First-principles data

compound  symmetry  method  remark  result
orthorhombic Sc3PbS (scandium lead sulfide)  Pnma, no. 62  r²SCAN  -  conventional cell volume 440.2 Å³; number of formula units Z 4
orthorhombic SrRuO3 (strontium ruthenium oxide)  Cmcm, no. 63  MACE-MPA-0 (machine-learned potential)  -  conventional cell volume (20 atoms) 250.4 Å³
hexagonal La6CoTe2 (lanthanum cobalt telluride)  P-62m, no. 189  r²SCAN+rVV10  -  conventional cell volume (9 atoms) 268.0 Å³; volume per atom 29.78 Å³
cubic Ca4MgRh6Sb6 (calcium magnesium rhodium antimonide)  Im-3m, no. 229  r²SCAN  -  conventional cell volume 707.2 Å³; number of formula units Z 2
Y3PS2  P-3m1  r²SCAN  -  conventional cell volume 130.4 Å³; number of formula units Z 1
MgAl6As4Te4  F-43m  HSE06  -  conventional cell volume 1616 Å³; number of formula units Z 4; volume per atom 26.93 Å³
cubic CsLiWO4 (cesium lithium tungsten oxide)  F-43m, no. 216  r²SCAN  -  conventional cell volume (28 atoms) 601.4 Å³
orthorhombic Mg2Zn2STeSe2  Pmm2, no. 25  PBEsol  -  conventional cell volume 198.0 Å³; number of formula units Z 1; volume per atom 24.75 Å³
orthorhombic Na2CdSe2 (sodium cadmium selenide)  Ibam, no. 72  PBEsol  -  conventional cell volume 515.1 Å³; number of atoms in the cell 20
orthorhombic YGa3N4 (yttrium gallium nitride)  Pmm2, no. 25  BEEF-vdW  -  conventional cell volume (8 atoms) 106.9 Å³
tetragonal SrPd2P2 (strontium palladium phosphide)  I4/mmm, no. 139  r²SCAN  -  conventional cell volume (10 atoms) 176.3 Å³
rhombohedral MgBH  R-3m, no. 166  r²SCAN  -  conventional cell volume (hexagonal axes, Z = 6) 179.5 Å³
orthorhombic ordered Hf0.5Zr0.5B  Amm2, no. 38  LDA  -  conventional cell volume 100.9 Å³; number of atoms in the cell 8; volume per atom 12.61 Å³
monoclinic DyMn2P2 (dysprosium manganese phosphide)  C2/c, no. 15  PBE  -  conventional cell volume (Z = 4) 319.6 Å³
hexagonal SbNbC2  P63mc, no. 186  LDA  doubtful: it relaxed to a cell whose proportions differ from the given one's by over 8%  conventional cell volume (Z = 2) 139.0 Å³
A15 V3Au  Pm-3n  PBE  -  conventional cell volume 115.5 Å³; number of atoms in the cell 8; volume per atom 14.44 Å³
hexagonal intermetallic Au2AgSn  P-6m2, no. 187  PBE+D3(BJ)  -  conventional cell volume (Z = 1) 86.76 Å³; volume per atom 21.69 Å³
Ir2SbAsS2  P21  r²SCAN  -  conventional cell volume 210.9 Å³; number of formula units Z 2; volume per atom 17.57 Å³
monoclinic Sn5Si3C4Ge4  Cm, no. 8  PET-MAD-S 1.6 (machine-learned potential)  -  conventional cell volume 607.2 Å³; number of atoms in the cell 32
tetragonal intermetallic HfW  P4/mmm, no. 123  PBE  -  conventional cell volume (Z = 1) 37.30 Å³
orthorhombic intermetallic Na5Li2Hg  Pmma, no. 51  r²SCAN  -  conventional cell volume 473.6 Å³; number of formula units Z 2; volume per atom 29.60 Å³
FeCo3S4  I-42m  LDA  doubtful  conventional cell volume 233.8 Å³; number of atoms in the cell 16
monoclinic NaIrF5 (sodium iridium fluoride)  C2/c, no. 15  r²SCAN  -  conventional cell volume 411.3 Å³; number of formula units Z 4
cubic intermetallic GdRh  Pm-3m, no. 221  BEEF-vdW  -  conventional cell volume 42.48 Å³; number of formula units Z 1; volume per atom 21.24 Å³